With r2SCAN, we obtain for a (10$\bar{1}$1) slab of Hf$_5$K$_4$O$_{12}$ in P$\bar{3}$m1 a surface ionization energy of 4.87 eV.

With HSE06, we obtain for a (001) slab of GaMg$_2$AgTe$_4$ in I$\bar{4}$2m (terminated by half a plane of Mg, with 2 Te beneath, from the bulk band edges) a surface ionization energy of 6.65 eV.

Calculations on a (001) slab of Mn$_2$Ca$_3$O$_6$ in I4/mmm (Ca-terminated, with O beneath, from the bulk band edges) with HSE06 yield a surface ionization energy of 4.04 eV.

Calculations on a (001) slab of Al$_4$GaN$_5$ in Immm (t$_{film}$ = 14.4 Å) with HSE06 yield a surface ionization energy of 5.24 eV.

With r²SCAN+rVV10, we obtain for the (001) surface of Ag2CuVTe4 in P-42m (ending in half a plane of Cu over 2 Te, from the bulk band edges) a surface ionization energy of 4.45 eV.

Calculations on a (10$\bar{1}$0) slab of CaOHCl in P6$_3$mc with r²SCAN+rVV10 yield a surface ionization energy of 6.93 eV.

With HSE06, we obtain for a (001) slab of AuRbBr$_4$ in P2$_1$/c (t$_{film}$ = 4.4 Å) a surface ionization energy of 7.28 eV.

Calculations on the (100) surface of Ag2BeSnS4 in I-4 (ending in S over S, from the bulk band edges) with r2SCAN yield a surface ionization energy of 6.77 eV.

Calculations on a two-dimensional structure of ZrSnO$_3$ in R$\bar{3}$ (1L nanosheet) with LDA yield a surface ionization energy of 5.75 eV.

With r²SCAN+rVV10, we obtain for a (20$\bar{1}$) slab of TeSe$_2$ in C2 (terminated by half a plane of Te, with Se beneath, from the bulk band edges) a surface ionization energy of 4.91 eV.

With rMS-RPBEl, we obtain for a (010) slab of MgBaSi in Pnma (t$_{film}$ = 11.9 Å) a surface ionization energy of 2.83 eV.

Calculations on a (001) slab of VO$_{12}$S$_3$ in P$\bar{1}$ (O-terminated, with 2 O beneath, from the bulk band edges) with r²SCAN+rVV10 (remark: The electron affinity lies outside the usual range, so it may be wrong) yield a surface ionization energy of 9.27 eV.

Calculations on a (001) slab of V$_2$Mn$_2$CsO$_7$Cl in Pma2 (Mn-terminated, with Cl beneath, from the bulk band edges) with r²SCAN+U yield a surface ionization energy of 5.20 eV.

Calculations on a (110) slab of InFrO$_2$ in I$\bar{4}$2d (t$_{film}$ = 11.2 Å) with HSE06 yield a surface ionization energy of 5.23 eV.

Calculations on the (310) surface of Mg3ZnO4 in Pm-3m (ending in Mg2O2 over MgZnO2, from the bulk band edges) with HSE06 yield a surface ionization energy of 5.27 eV.

Calculations on a (11$\bar{2}$) slab of MgCu$_2$SiSeS$_3$ in Cm (Cu-terminated, with S beneath, from the bulk band edges) with HSE06 yield a surface ionization energy of 5.87 eV.

Calculations on a (0001) slab of RhZnF$_6$ in R$\bar{3}$ (Zn-terminated, with 3 F beneath, from the bulk band edges) with r2SCAN yield a surface ionization energy of 8.53 eV.

Calculations on a (01$\bar{1}$5) slab of Ca$_4$GeSi in R$\bar{3}$m (Ca-terminated, with Ge beneath, from the bulk band edges) with r2SCAN yield a surface ionization energy of 3.53 eV.

With HSE06, we obtain for the (001) surface of CaHfS3 in Pnma (ending in 2 S over S, from the bulk band edges) a surface ionization energy of 6.46 eV.

Calculations on a (102) slab of V$_3$NbO$_{10}$ in P$\bar{4}$m2 (O-terminated, with O (out of VO$_3$), half a plane of O, NbO$_2$ (out of NbO$_3$), V (out of VO) and O beneath, from the bulk band edges) with HSE06 yield a surface ionization energy of 9.17 eV.

Calculations on the (010) surface of Mg3MoN4 in Pmn21 with r2SCAN yield a surface ionization energy of 4.78 eV.

With r2SCAN, we obtain for a (110) slab of AgTeO$_5$N in Pbcn (Ag-terminated, with 2 O beneath, from the bulk band edges) a surface ionization energy of 6.40 eV.

Calculations on the (01-12) surface of 57R-SiC in R3m (ending in C (out of Si4C4) over SiC (out of Si3C3), half a plane of Si4C4, half a plane of Si4C4, Si4C4, Si3C3 (out of Si4C4) and Si3C3, from the bulk band edges) with HSE06 yield a surface ionization energy of 6.28 eV. When SiC (cubic, F-43m) is measured, the surface ionisation energy is 7 eV (photoemission threshold).

Calculations on a (010) slab of ZrHfO$_4$ in Cmmm (O-terminated, with HfZrO$_2$ beneath, from the bulk band edges) with HSE06 yield a surface ionization energy of 8.50 eV.